DFT (r2SCAN) predicts that Sr3Au4P2 [#12] has a volume-normalized absorption cross section of a small nanosphere in water (400–700 nm) of 15 μm²/μm³ and a volume-normalized absorption cross section of a small nanosphere in water (700–1350 nm) of 7.0 μm²/μm³.